Computed values

hexagonal NaHg2O2I [P6_222, no. 180] by r2SCAN -> highest polar longitudinal frequency 629 cm-1
AgIrF5 [C2/c] by r2SCAN and HSE06 -> highest polar longitudinal frequency 633 cm-1
monoclinic InAlSnF6 [Cm, no. 8] by r2SCAN and r2SCAN+rVV10 -> highest polar longitudinal frequency 672 cm-1
trigonal SrRu2O6 [P-31m, no. 162] by PBEsol+U -> highest polar longitudinal frequency 660 cm-1
InSiO3 [P-31m] by r2SCAN -> highest polar longitudinal frequency 921 cm-1
monoclinic CsBiSiS4 [P2_1/c, no. 14] by r2SCAN and r2SCAN+rVV10 -> highest polar longitudinal frequency 579 cm-1
trigonal Mn4B2S6O25 [P-3, no. 147] by r2SCAN+U and HSE06 -> highest polar longitudinal frequency 1455 cm-1
trigonal SrZrTeO6 [P-31c, no. 163] by r2SCAN -> highest polar longitudinal frequency 720 cm-1